Computed values

PBEsol predicts that tetragonal LaAg$_{2}$Si$_{2}$ (space group I4/mmm) has a unit cell volume of 190.9 Å³, a number of atoms in the cell of 10 and a volume per atom of 19.09 Å³.

r2SCAN predicts that orthorhombic Ba$_{2}$ZnMoO$_{6}$ (space group Pmc2$_{1}$) has a unit cell volume (20 atoms) of 321.6 Å³.

r2SCAN gives cubic Nb$_{4}$Co$_{2}$N (space group Fd-3m) a unit cell volume of 1561 Å³ and a number of formula units Z of 16.

r2SCAN gives TiCo (space group Pm-3m) a unit cell volume of 26.68 Å³ and a number of atoms in the cell of 2.